When the (Ca_Ga + V_O) complex in β-gallia is calculated with DFT-HSE06 (remark: shallow levels aren't counted), the highest stable charge state q_max is 3 e and the minimum stable defect charge q is -1 e. When a Sb_Sn center in triclinic Sr4Hf3SnO12 in #2 is calculated with r²SCAN with HSE06 band edges, the zero-phonon line energy E_ZPL for capture of a hole by the defect with charge -1 is 4.00 eV, the relaxation energy for hole capture in charge state -1 is 1.14 eV, the average phonon energy ⟨ħω⟩ for hole trapping at a defect of charge -1 is 74 meV, the Huang–Rhys factor S (lower bound, hole capture, q = -1) is 15.4 and the Eem (radiative h⁺ capture, initial charge -1) is 2.86 eV. We ran DFT-r2SCAN on Ca5Mg2Zn2Ga in P4/mbm and found that its spectral width of the indefinite-permittivity range is 0.00 eV and its average interband dielectric loss factor ε″ over the 800–2500 nm band is 31. When orthorhombic Ca2VO3 in #71 (300 K) is calculated with r²SCAN+U, the median mean free path of heat carriers is 69 nm, the median group velocity of heat-carrying phonons is 4.2 km/s and the τ_median of heat-conducting phonons is 15 ps.